First-principles data

We ran r2SCAN on MgSc2In (space group P4/mmm) and found that its conventional cell volume (4 atoms) is 89.72 Å³. We ran r2SCAN+rVV10 on RbNiNpS3 (space group P21/m) and found that its conventional cell volume is 308.2 Å³ and its number of atoms in the cell is 12. When gamma-lithium metaaluminate is calculated with PBE0, the conventional cell volume (16 atoms) is 166.4 Å³. We ran PET-OMAD-S (machine-learned potential) on CaCd₂Al₂Se₆ (space group P1, triclinic) and found that its conventional cell volume (Z = 1) is 308.2 Å³ and its volume per atom is 28.02 Å³. We ran PBE+D3(BJ) on HgBrI (space group P4̄m2, tetragonal) and found that its conventional cell volume is 219.7 Å³ and its number of atoms in the cell is 6. When Sr2MgCu4Ge3 (space group P-4m2) is calculated with r2SCAN, the conventional cell volume is 188.6 Å³, the number of formula units Z is 1 and the volume per atom is 18.86 Å³. We ran LAK on Na₂BrCl (space group P4/mmm, tetragonal) and found that its conventional cell volume (4 atoms) is 93.93 Å³. When SrCuN (space group P6₃/mmc, hexagonal) is calculated with MACE-MPA-0 (machine-learned potential), the conventional cell volume is 92.88 Å³ and the number of atoms in the cell is 6. We ran r2SCAN on CaScNi₃Si₄ (space group Amm2, orthorhombic) and found that its conventional cell volume (36 atoms) is 538.2 Å³. We ran SevenNet-l3i5 (machine-learned potential) on xenotime yttrium orthophosphate (space group I4₁/amd, tetragonal) and found that its conventional cell volume (Z = 4) is 295.9 Å³. We ran r2SCAN+rVV10 on Tl2PbF6 (space group Fm-3m) and found that its conventional cell volume is 636.5 Å³, its number of formula units Z is 4 and its volume per atom is 17.68 Å³. When L12 Pd₃Sn (space group Pm3̄m, cubic) is calculated with HSE06, the conventional cell volume (Z = 1) is 64.05 Å³ and the volume per atom is 16.01 Å³. When Hf₂PdSi₂ (space group Immm, orthorhombic) is calculated with HSE06, the conventional cell volume (Z = 2) is 165.3 Å³. When SrY(BO₃)₂ (space group C2/c, monoclinic) is calculated with r2SCAN, the conventional cell volume is 505.6 Å³ and the number of atoms in the cell is 40. We ran PBEsol on SrBi₃ (space group Pm3̄m, cubic) and found that its conventional cell volume is 123.9 Å³, its number of formula units Z is 1 and its volume per atom is 30.98 Å³. When tellurium(IV) oxide (TeO₂) (space group Pmc2₁, orthorhombic) is calculated with HSE06, the conventional cell volume is 194.6 Å³ and the number of formula units Z is 4.